Mg2SnF6 (P-31m), at 300 K by DFT (r2SCAN) => lattice contribution to the thermal conductivity parallel to a 2.5 W/(m·K), b-axis lattice thermal conductivity 2.5 W/(m·K), lattice thermal conductivity along [001] 1.9 W/(m·K)
Cu₂Ni₄Y₃ (C2/m) by DFT (r2SCAN) => stiffness matrix element C11 152 GPa, stiffness matrix element C12 76.5 GPa, stiffness matrix element C13 72.8 GPa, stiffness matrix element C22 182 GPa, stiffness matrix element C23 92.0 GPa, stiffness matrix element C33 153 GPa
Ag₂Au₃Zn₃ (Immm) by DFT (r2SCAN) => modulus of rigidity (G) 21.9 GPa, Young's modulus 62.2 GPa, ν 0.42, ρ 13 g/cc, K 126 GPa, universal elastic anisotropy index 5.8
In₂SnZr₅ (I4/mmm) by SevenNet-l3i5 (machine-learned potential) => atomic volume 22.4 Å³ per atom